Simulation summary

Tl9InTe6 (I4/m) by r2SCAN+rVV10 -> cell volume V (Z = 2) 1014 Å³, volume per atom 31.70 Å³
Ba14PbBi6In6UO42 (R-3) by r2SCANh -> conventional cell volume (hexagonal axes, 210 atoms) 3217 Å³
fluorite-type AuIn2 by DFT-PBEsol -> volume of the conventional unit cell 277.4 Å³, number of formula units Z 4
Zr3O4Te2 (P4/nmm) by r2SCAN+rVV10 -> conventional cell volume 303.5 Å³, number of formula units Z 2, volume per atom 16.86 Å³
ZrSiO4 (F-43m) by DFT-PBE -> unit cell volume 571.4 Å³, number of atoms in the cell 24
CsZr2P2 (I4/mmm) by DFT-PBE -> unit cell volume (Z = 2) 312.1 Å³
Cd2SeO (P-4m2) by DFT-r2SCAN -> unit-cell volume (8 atoms) 170.0 Å³, volume per atom 21.25 Å³
CdZrZn (P4/nmm) by SOGGA11 -> volume of the unit cell 124.6 Å³, number of atoms in the cell 6
ZrSn2S6 (R-3) by r2SCAN+D3(BJ) -> unit-cell volume (hexagonal axes) 627.5 Å³, number of atoms in the cell 27
Ba2In2O5 (P21/c) by DFT (LDA) -> conventional cell volume 392.7 Å³, number of atoms in the cell 18, volume per atom 21.82 Å³
GeBiGaTe4 (I-4m2) by DFT-PBE -> unit cell volume 435.5 Å³, number of atoms in the cell 14
Ca2GaIO6 (R3) by DFT-PBEsol -> unit cell volume (hexagonal axes, 30 atoms) 436.1 Å³, volume per atom 14.54 Å³
PrCoGe (P4/nmm) by DFT-r2SCAN -> conventional cell volume 123.2 Å³, number of formula units Z 2
Ti2TlC (P63/mmc) by DFT-r2SCAN -> unit cell volume (Z = 2) 122.2 Å³
SrYAgS2Se (Cmcm) by CAM-B3LYP -> unit cell volume 601.8 Å³, number of atoms in the cell 24
SrO2 (I4/mmm) by r2SCAN+D4 -> unit cell volume (Z = 2) 82.86 Å³, volume per atom 13.81 Å³
In2CS (R-3m) by PET-OMat-S (machine-learned potential) -> conventional cell volume (hexagonal axes) 207.8 Å³, number of atoms in the cell 12
orthorhombic ZnSiN2 by DFT-PBEsol -> cell volume 165.9 Å³, number of atoms in the cell 16
Cd5S3Te2 (Imm2) by Stillinger-Weber (force field) -> unit cell volume 563.8 Å³, number of formula units Z 2, volume per atom 28.19 Å³
CoS (F-43m) by r2SCAN+rVV10 -> conventional cell volume (8 atoms) 139.2 Å³
WCl3 (R-3c) by DFT-PBEsol (remark: doubtful: a missing or small moment may come from starting with too little spin, or none) -> cell volume V (hexagonal axes) 489.6 Å³, number of formula units Z 6, volume per atom 20.40 Å³
Ag2Be2F7 (C2/m) by DFT-r2SCAN -> unit cell volume (22 atoms) 280.5 Å³
Zr2Si3 (Pmmn) by DFT-r2SCAN -> conventional cell volume 171.3 Å³, number of formula units Z 2
Nb4Pd3P8 (P-4m2) by DFT-PBE -> unit-cell volume (Z = 1) 231.5 Å³, volume per atom 15.43 Å³